Computed values

HfPdCu, (110) film, about 7 Å thick, with Mn for the outermost Cu by r2SCAN -> computed band gap 0.0 eV
orthorhombic MoWCo₈Pt₂ in Pmn2₁, periodic 2/2 multilayer by PBEsol+DMFT -> computed band gap 0.0 eV
tetragonal Pt₅PbP in P4/mmm, +2.4% isotropic strain within the (110) plane by SG4 -> computed band gap 0.0 eV
orthorhombic AgCu₃I₄ in Pnma by HSE06+D3 -> computed band gap 2.5 eV
cubic In₃AlO in Pm3̄m by PBEsol -> computed band gap 0.0 eV
monoclinic Cr₁₆SiC₄ in C2/m by r2SCAN -> computed band gap 0.0 eV
monoclinic AgCoS₂ in C2/m by SCAN+rVV10 -> computed band gap 0.7 eV
orthorhombic ZrTaAu₈ in Cmmm by HISS -> computed band gap 0.0 eV
RbLiBr2 in Immm by HSE12s -> computed band gap 5.5 eV
tetragonal LuNi₂Si₂ in I4/mmm, under uniaxial strain of +1% in the [100] direction by HSE03+SOC -> computed band gap 0.0 eV
monoclinic SrGdAgS₃ in C2/m by HSE06 -> computed band gap 1.8 eV
monoclinic Ba₂Ir₂Al₃ in C2/m by r2SCAN -> computed band gap 0.0 eV
orthorhombic SeOF₂ in Pca2₁, external pressure of 4 GPa by rVV10 -> computed band gap 3.2 eV
C18H14N4S3 in C2/c by r²SCAN+rVV10 -> computed band gap 1.8 eV
Co2NbSi2 in Fmmm by PBEsol (remark: doubtful: it relaxed to a cell whose proportions differ from the given one's by over 8%) -> computed band gap 0.0 eV
rhombohedral AcTlSe₂ in R3̄m by HSE06 -> computed band gap 2.5 eV